## monoclinic Bi₃S₄ (space group C2/m, no. 12)
rev-vdW-DF2 results
cell volume: 365.2 Å³
number of atoms in the cell: 14

## tetragonal PbPt₂Ti₂Si (space group P-4m2, no. 115)
DFT (PBEsol) results
cell volume V (Z = 1): 110.3 Å³